r2SCAN+rVV10 (on a learned potential's structures, which DFT didn't relax again where its forces were small, with any size correction from that potential's own relaxations) gives Pb₂CsI₅ (space group #140) a migration barrier for I by vacancies along the easiest path of 0.41 eV.